Simulation summary

r²SCAN+D4 gives Bi$_2$AsS$_2$ (C2/m, #12) a barrier to sliding of 6.77 meV/Å².